Simulation summary

formula  space group  case  functional  remark  result
LaNiRhGaP  P4/nmm, tetragonal  -  r²SCAN  -  volume 17 Å³/atom
Li3Y3SnS8  R-3m  -  r²SCAN  -  computed least direct gap 1.16 eV; computed band gap with spin-orbit coupling 1.13 eV
Mo2SbS2  P2_1/m, monoclinic  -  r²SCAN  -  elastic constant (C44) 64.3 GPa; elastic constant (C55) 43.6 GPa; elastic constant (C66) 58.1 GPa; elastic constant (C15) 7.6 GPa; elastic constant (C25) -2.2 GPa; elastic constant (C35) 19.7 GPa
P-3m1 PtSe2(0001) on Fm-3m Li2Te(111)  -  -  r²SCAN+rVV10  this method failed a lab check: work of separation  work of separation 0.316 J/m²
AgPb2TeO6  R3, rhombohedral  -  HSE06  -  sizes of the largest moments within atomic spheres (O) 0.18 μB; sizes of the largest moments within atomic spheres (Pb) 0.15 μB
Tb2CdGe2  P4/mbm, tetragonal  -  r²SCAN  -  interband ε2 (3 eV) 21; interband ε2 (5 eV) 8.2
ordered GeS0.5Se0.5  I4_1/amd, tetragonal  at a pressure of 2 GPa  r²SCAN  without LO-TO splitting  top optical phonon 197 cm-1
Li2FeAlO4  C222_1, orthorhombic  -  r²SCAN+U  -  shear modulus 41 GPa; Young's modulus 108 GPa
MgCr2O6  Amm2  -  r²SCAN+U  -  rms displacement at 298 K (O, a) 0.125 Å; rms displacement at 298 K (O, b) 0.137 Å; rms displacement at 298 K (O, c) 0.183 Å
SrCu2GeSi  I4mm, tetragonal  -  r²SCAN  -  interband ε2 (0.5 eV) 23; interband ε2 (0.75 eV) 16; interband ε2 (1 eV) 11; interband ε2 (1.25 eV) 8.8; interband ε2 (1.5 eV) 7.6; interband ε2 (2 eV) 7.6
CaSc4Zn5  P4/mmm, tetragonal  -  r²SCAN  -  bulk modulus 70 GPa
ordered Ga1.5Al0.5O3  P-1, triclinic  2p core orbital of gallium, reference: gallium, in space group 64  r²SCAN  -  binding energy from the valence band top 1115.54 eV; binding energy shift -0.86 eV; initial state part of the shift -3.13 eV; screening part of the shift 2.27 eV
Co2Pd3Ni2  R3m, rhombohedral  (11-20) facet, 6.5 Å thin film  r²SCAN  -  net moment 0.9 μB/atom
VNiPd  Imm2, orthorhombic  -  r²SCAN  -  states at the Fermi level per eV per atom of its element (V 3d) 0.95; states at the Fermi level per eV per atom of its element (Ni 3d) 0.50; states at the Fermi level per eV per atom of its element (Pd 4d) 0.20
Nb3Ge2  P4/mbm, tetragonal  -  r²SCAN+rVV10  -  mean surface energy of the equilibrium shape 2.067 J/m²; share of the equilibrium shape on its main form of face 52 %; flatness of the equilibrium shape 1; elongation of the equilibrium shape 1; sphericity of the equilibrium shape 0.95; formation energy of a 5 nm particle -0.250 eV per atom
CsHf8N10  R3m, rhombohedral  -  r²SCAN+rVV10  -  elongation of the equilibrium shape 1; flatness of the equilibrium shape 4.6; share of the equilibrium shape on its main form of face 72 %; mean surface energy of the equilibrium shape 0.87 J/m²; formation energy of a 5 nm particle -1.673 eV per atom; sphericity of the equilibrium shape 0.62
Co2IO6  P2/m, monoclinic  -  r²SCAN+U shifted to the HSE06 gap  -  computed onset above band gap 0.02 eV; onset of direct absorption at 10 per μm 1.85 eV; direct absorption at 589 nm 12 per μm; efficiency of an ideal solar cell 0.5 μm thick by direct absorption 26.7 %
Mg7Ga5  C2/m, monoclinic  -  r²SCAN  -  states at the Fermi level per eV per atom of its element (Ga 4s) 0.11; states at the Fermi level per eV per atom of its element (Ga 4p) 0.41
Cs3RbV2Br9  C2/m, monoclinic  -  r²SCAN+U+rVV10  -  electrons per atom (filled shells, Br 4p) 5.6; band centre from the valence band top (filled shells, Br 4p) -2.43 eV
LiVOsSn  F-43m  on the lattice of LiNbOsSn  optB88-vdW  -  Poisson's ratio (Hill average) 0.393; longitudinal speed of sound in a polycrystal 3.972 km/s; transverse speed of sound in a polycrystal 1.667 km/s; elastic Debye temperature 221.9 K
Ba2NbO3N  Cmcm, orthorhombic  -  r²SCAN  -  field gradient Vzz (Ba) -5.40 ×10²¹ V/m²; field gradient's asymmetry (Ba) 0.01; quadrupole coupling size (Ba) 30.8 MHz; highest NQR line (Ba) 15.4 MHz; field gradient Vzz (Nb) -1.17 ×10²¹ V/m²; field gradient's asymmetry (Nb) 0.63
Na2C6O4Br2·4H2O  P-1, triclinic  hole-type charge carriers  HSE06 + SOC  -  Seebeck coefficient at 300 K (doping 1e+18 per cm³) 693 μV/K; Seebeck coefficient at 300 K (doping 1e+19 per cm³) 495 μV/K; Seebeck coefficient at 300 K (doping 1e+20 per cm³) 295 μV/K; Seebeck coefficient at 300 K (doping 1e+21 per cm³) 79 μV/K
LaRh2Si2  I4/mmm  -  r²SCAN  -  colour CIELAB (L*) 72; colour CIELAB (a*) 4; colour CIELAB (b*) 1; colour CIELAB (C*) 4
SrAuBi  R3m  -  r²SCAN  -  density 8.819 g/cm³; mean distance to the nearest neighbour 2.952 Å; lattice constant a 4.851 Å; lattice constant c 27.37 Å; shortest distance from Au to another atom 2.822 Å
C13H10ClNO2  P1, triclinic  -  r²SCAN+rVV10  -  energy of formation -0.2 eV/atom
amorphous Zr14.5Hf8.3Ti8.3Ta2O67  -  -  r²SCAN+rVV10  a learned potential made the glass  density 6.29 g/cm³
Pm-3m Ca3BiN(110)/Fd-3m C(110) stack  -  -  r²SCAN+rVV10  -  shortest distance across 2.59 Å
CaLaRh4Ge4  P4/mmm, tetragonal  -  MACE-MPA-0 (machine-learned potential)  -  volume 19 Å³/atom
Sc4SnTe4  C2/m, monoclinic  -  r²SCAN+rVV10  -  field gradient Vzz (Sn) 2.56 ×10²¹ V/m²; field gradient's asymmetry (Sn) 0.08
C24H40FeN2O4  P-1, triclinic  -  r²SCAN+rVV10  -  electrons per atom (filled shells, N 2p) 3.8; band centre from the valence band top (filled shells, N 2p) -7.91 eV; electrons per atom (filled shells, H 1s) 0.7; band centre from the valence band top (filled shells, H 1s) -6.14 eV; electrons per atom (filled shells, Fe 3d) 6.7; band centre from the valence band top (filled shells, Fe 3d) -0.60 eV
Ba4Bi5As2  P2/m, monoclinic  -  r²SCAN+rVV10  -  shear modulus 12.5 GPa; Young's modulus 33.8 GPa; Poisson ratio 0.36; density 7.48 g/cm³; hydrostatic bulk modulus 39.3 GPa; universal anisotropy index 3.1
Sr2ZnO3  Pnma  N on O's site, site 4c at 0.02 0.25 0.4, in the growth that favours it most  r²SCAN with HSE06 band edges  -  formation energy with Fermi level at valence band top (charge 0) 2.24 eV; formation energy with Fermi level at valence band top (charge -1) 4.49 eV